According to HSE06 hybrid DFT, SrMg2P2 (P-3m1) (+2.4% uniaxial strain parallel to [0001]) has a calculated lowest direct band-gap energy E_dir of 2.801 eV.
At the r2SCAN meta-GGA level, Y4N3 (R-3m) shows a G of 64 GPa and a Young's modulus of elasticity of 161 GPa.
According to r²SCAN+rVV10, BaPtBiAs (Cmcm) has an occupation n_5p per Ba atom of 6.0, a mean energy of the filled barium 5p states measured from the Fermi level of -13.81 eV, an occupation n_5d per Pt atom of 9.0, a mean energy of the filled platinum 5d states measured from the Fermi level of -3.61 eV, an occupation n_6s per Bi atom of 1.8 and a mean energy of the filled bismuth 6s states measured from the Fermi level of -11.05 eV.
According to HSE06 hybrid DFT, a disordered solid solution of Ca4BiPO (I4/mmm) has a calculated band gap with SOC of 1.27 eV, a calculated min. direct gap of 1.90 eV, a calculated E_g bowing factor of 0.35 eV and an E_g bowing b including spin-orbit effects of 0.78 eV.
According to r2SCAN meta-GGA, Au2RuMoO6 (P3) has a formation energy from the elements of -1.14 eV atom⁻¹.
According to r²SCAN+U, Sr2PaNpO6 (P21/c) has a magnetic moment at the Pa site of 0.05 μ_B and a magnetic moment at the Np site of 3.39 μ_B.
At the r²SCAN+rVV10 level, Pb2Bi2Se5 (P-3m1) shows an occupation n_4p per Se atom of 4.5 and a selenium 4p band centre (filled states only, valence band top at zero) of -2.39 eV.
At the r²SCAN + SOC level, electrons in In3HfF7 (Cm) shows a largest ratio of power factor to scattering time at 300 K of 6.2 ×10¹⁰ W/(m K² s), a largest ratio of power factor to scattering time at 600 K of 15 ×10¹⁰ W/(m K² s) and a largest ratio of power factor to scattering time at 900 K of 25 ×10¹⁰ W/(m K² s).
At the DFT-LDA level, alpha-lead monoxide (P4/nmm) shows an effective mass of electrons of 0.30 m_0.
At the HSE06 hybrid DFT level, a neutral Hf-on-Ti antisite (HfTi) in Hf2TiN2O3 (Amm2) (48-atom cell, μ_i = μ_i(pure element)) (remark: doubtful: two programs disagree under PBEsol) shows a formation energy of -1.03 eV.
According to r²SCAN with HSE06 band edges, a Zn-on-Hg antisite (ZnHg) in HgZnS2 (P-4m2) (optimal growth conditions for forming the defect) has a defect formation energy at the valence band maximum (q = +2) of 0.45 eV and a defect formation energy at the valence band maximum (q = 0) of -0.05 eV.
According to r2SCAN meta-GGA, zirconium monotelluride (P-6m2) has an opaque-surface solar absorptance α_sol of 54 %, a daylight transmittance of a 10 nm film of 31 %, a spectral width of the hyperbolic regime of 0.00 eV and an average interband contribution to Im(ε) in the 800–2500 nm range of 21.
At the r2SCAN meta-GGA level, Hf3Mo (Immm) shows a DOS at E_F with SOC of 0.86 per eV per atom.
At the HSE06 + SOC level, SrAg2SiSe4 (I222) shows an intrinsic thermopower at 600 K of -175 μV/K and an intrinsic thermopower at 900 K of -111 μV/K.
At the r2SCAN meta-GGA level, Zr2NiAl3(11-23) surface (R-3m) shows a work function Φ of 4.02 eV.
According to r2SCAN meta-GGA, SrZnTeO5 (C2/c) has a zz component of the Sr electric-field-gradient tensor in its principal axis system of 12.6 ×10²¹ V/m², an electric field gradient asymmetry η at the strontium nucleus of 0.15, a size of the Sr NMR quadrupolar coupling C_Q of 92.7 MHz, a Sr NQR frequency ν_NQR (highest line) of 15.4 MHz, a zz component of the Zn electric-field-gradient tensor in its principal axis system of 2.83 ×10²¹ V/m² and an electric field gradient asymmetry η at the zinc nucleus of 0.47.
At the r²SCAN+D3(BJ) level, Y2In2Se5S (Cm) (-1.5% uniaxial strain parallel to [001]) shows a frequency of the lowest Γ-point optical mode (negative values denote imaginary frequencies) of 28.52 cm-1.
At the MACE-MPA-0 (machine-learned potential) level, a neutral N-on-Zn antisite (NZn) (4-fold site) in Zn2GeSiN4 (Pm) (32-atom cell, μ_i = μ_i(pure element)) shows a formation energy of 4.42 eV.
According to r²SCAN+rVV10, CdBeBr4 (P-42c) has a V/N of 29.3 A^3/atom.
At the r2SCAN meta-GGA level, HfTiAu2 (P4mm) shows a V/N of 18.1 A^3/atom.
According to DFT-LDA, Pb3O4 (P42/mbc) (remark: doubtful: it includes the strain energy of another functional's geometry) has a formation energy from the elements of -1.35 eV atom⁻¹. In the lab, it shows a formation enthalpy of -718 kJ/mol (298 K).
According to r²SCAN with HSE06 band edges, a P-on-Si antisite (PSi) in chalcopyrite cadmium silicon phosphide (optimal growth conditions for forming the defect) has a defect formation energy at the valence band maximum (q = +1) of -0.25 eV, a defect formation energy at the valence band maximum (q = 0) of 1.54 eV, a defect formation energy at the valence band maximum (q = -1) of 3.35 eV, a defect formation energy at the valence band maximum (q = -2) of 5.75 eV and a defect formation energy at the valence band maximum (q = -3) of 8.32 eV.
According to r2SCAN meta-GGA, CoAlCr4S8 (F-43m) has a root-mean-square displacement of Co along one axis at 0 K of 0.045 angstrom, a root-mean-square displacement of Al along one axis at 0 K of 0.049 angstrom, a root-mean-square displacement of Cr along one axis at 0 K of 0.041 angstrom and a root-mean-square displacement of S along one axis at 0 K of 0.047 angstrom.
According to DFT (PBEsol), LuZrPSe (R3m) has a frequency of the lowest Γ-point optical mode (negative values denote imaginary frequencies) of 127.5 cm-1, a basal-plane resistivity due to electron-phonon scattering at 300 K of 37.00 μΩ-cm, a phonon resistivity ρ_ph parallel to c at T = 300 K of 83.57 μΩ-cm, an electron-phonon coupling strength λ of 0.207 and an electron mean free path at 300 K of 9.400 nm.
According to r2SCAN meta-GGA, AgMg(SO4)2 (C2/m) has a highest spin moment in any atom-centred sphere of 0.46 μ_B.
According to r²SCAN+rVV10, Pm-3m HoMg (111) grown on Fd-3m Ge (111) (remark: this method failed a lab check: work of separation) has a work of separation of 2.63 J/m^2.
At the r2SCAN meta-GGA level, Ca2Pt3CuSi4 (P-4m2) shows a SC gap of 0.20 meV, a relative spread of the superconducting gap of 46 %, a London penetration depth λ_L of 50 nm, a coherence length of 430 nm, an electronic specific heat coefficient γ including electron-phonon enhancement of 13 mJ/(K² mol of formula units) and a sum of the spin-up and spin-down DOS at the Fermi energy of 0.37 per eV per atom.
At the r2SCAN meta-GGA level, AcWN3 (R3c) shows an energy offset between the first and second valence bands of 0.12 eV.
According to r²SCAN+rVV10 with HSE06 band edges, a film of Cmc21 Ca3Ti2O7 (100) on I-42d CaGeN2 (001) has a barrier height for holes going from Ca3Ti2O7 to CaGeN2 of -1.65 eV and a barrier height for electrons going from CaGeN2 to Ca3Ti2O7 of -1.63 eV.
According to r²SCAN with HSE06 band edges, an O monovacancy (VO) in BaAl2(P2O7)2 (P-1) (atomic position 2i: 0.07, 0.68, 0.26) has a (-1/-2) defect level above the top of the valence band of 6.81 eV and a (-1/-2) defect level below the bottom of the conduction band of 0.67 eV.
According to DFT (PBEsol), Ba2CuO4(001) surface (I4/mmm) (12.8 Å slab) has a near-Fermi-level density of states (DOS, window half-width ≈ 0.2 eV) of 0.692 states/eV per atom.
At the r2SCAN meta-GGA level, MgAgAs-type TiPtGe (remark: without LO-TO splitting) shows an ω_max(Γ) of 248 cm-1.